Calculated properties

* Ag2CrF7 in No. 15: r²SCAN+U 4d orbital population per Ag atom (occupied states) 9.6, silver 4d band centre (filled states only, valence band top at zero) -1.68 eV, 3d orbital population per Cr atom (occupied states) 3.7, chromium 3d band centre (filled states only, valence band top at zero) -3.78 eV, 2p orbital population per F atom (occupied states) 5.6, fluorine 2p band centre (filled states only, valence band top at zero) -3.84 eV